Computed values

[G0W0+BSE] CaHF (space group Pmmn): binding energy of the lowest direct exciton = 0.885 eV, reflectance at 589 nm = 6.947 %, refractive index at 589 nm = 1.716